Simulation summary

At the r2SCAN+rVV10 level, Mg₃Sc₄ (#139) (remark: the magnetic order is undecided) shows a magnetic moment of 0.00 μB per formula unit.

According to r2SCAN+rVV10, Bi₁₀Pb₁₃Te₁₅ (#12) has a magnetic moment of 0.00 μB per formula unit.

According to PBEsol+U, C₂CdCoO₆ (#148) (remark: another spin order may be lower) has a magnetic moment of 3.0 μB per formula unit.

At the r2SCAN+rVV10 level, Bi₃InTe₄ (#6) shows a magnetic moment of 0.00 μB per formula unit.

According to r2SCAN, bismuth platinate pyrochlore has a magnetic moment of 0.00 μB per formula unit.

According to r2SCAN+rVV10, HgBiSb (P3m1) has a magnetic moment of 0.00 μB per formula unit.

At the r2SCAN level, Li2Mn4Au3 (Aem2) shows a magnetic moment of 0.00 μB per formula unit.

According to r2SCAN, B₄Mn₂V (#71) has a magnetic moment of 4.5 μB per formula unit.

According to HSE06, tetragonal SBT has a magnetic moment of 0.00 μB per formula unit.

At the r2SCAN level, La₂MnPbS₅ (#140) shows a magnetic moment of 0.00 μB per formula unit.

According to mBEEF, Ga₄Mn₃ (#71) (remark: another spin order may be lower) has a magnetic moment of 9.45 μB per formula unit.

At the r2SCAN level, Al2TiO5 (Cm) shows a magnetic moment of 0.00 μB per formula unit.

At the HSEsol level, SnTe₄V (#10) (remark: not the ground state) shows a magnetic moment of 1.46 μB per formula unit.

According to r2SCAN, O₅TeZn₂ (#63) has a magnetic moment of 0.00 μB per formula unit.